Calculated properties

Compound	Space group	Theory	Sommerfeld coefficient γ [mJ/(mol K²)]
B2 LuCu	-	PBEsol with the coupling to phonons	2.85
Zr₃GaH	Pm3̄m, #221	PBEsol with the coupling to phonons	13.38